Simulation summary

AgBiSCl2 (Cmcm), missing S atom / DFT-HSE06 (remark: further charges may be stable) / (2+/0) transition level above the valence band: 1.29 eV / (2+/0) transition level below the conduction band: 0.67 eV / (0/2-) transition level above the valence band: 1.37 eV / (0/2-) transition level below the conduction band: 0.59 eV
barium lutetium oxide (Ba3Lu4O9) (R3), missing O atom, Wyckoff site 9b, x = 0.0, y = 0.54, z = 0.58 / DD-RSH-CAM (remark: further charges may be stable) / (2+/+) double donor level above the valence band: 4.11 eV / (2+/+) double donor level below the conduction band: 2.31 eV / (+/0) donor level above the valence band: 4.89 eV / (+/0) donor level below the conduction band: 1.53 eV
NdB3O6 (C2/c), missing O atom, 8f (0.11, 0.11, 0.71) / DFT-HSE06 (remark: 4f levels left out) / (2+/0) transition level above the valence band: 3.81 eV / (2+/0) transition level below the conduction band: 3.57 eV / (0/-) acceptor level above the valence band: 6.20 eV / (0/-) acceptor level below the conduction band: 1.18 eV / (-/2-) double acceptor level above the valence band: 6.26 eV / (-/2-) double acceptor level below the conduction band: 1.12 eV
Be2Sn2As3P (C2), O on the P site / r²SCAN with HSE06 band edges (remark: further charges may be stable) / (+/-) transition level above the valence band: 0.20 eV / (+/-) transition level below the conduction band: 1.16 eV / (-/2-) double acceptor level above the valence band: 1.18 eV / (-/2-) double acceptor level below the conduction band: 0.18 eV
Ge2S3 (Pnma), N on the S site, crystallographic site 4c, frac. coords. [0.27, 0.25, 0.71] / r²SCAN+rVV10 with HSE06 band edges (remark: further charges may be stable) / (+/-) transition level above the valence band: 0.12 eV / (+/-) transition level below the conduction band: 0.87 eV
calcium zinc oxide (Ca5ZnO6) (C2/m), N on the O site, 8j, frac. coords. 0.24 0.34 0.75 / r²SCAN with HSE06 band edges (remark: further charges may be stable) / (0/-) acceptor level above the valence band: 2.20 eV / (0/-) acceptor level below the conduction band: 2.94 eV
zinc tantalum nitride (Zn2TaN3) (Cmc2_1), Zn antisite on the N site, site at 0 0.35 0.86, multiplicity 4, Wyckoff letter a / r²SCAN with HSE06 band edges (remark: further charges may be stable) / (3+/2+) triple donor level above the valence band: 1.55 eV / (3+/2+) triple donor level below the conduction band: 1.95 eV / (2+/+) double donor level above the valence band: 1.78 eV / (2+/+) double donor level below the conduction band: 1.71 eV / (+/0) donor level above the valence band: 2.36 eV / (+/0) donor level below the conduction band: 1.13 eV
antifluorite Na2S, F on the S site / r²SCAN with HSE06 band edges / (+/0) donor level above the valence band: 2.93 eV / (+/0) donor level below the conduction band: 0.60 eV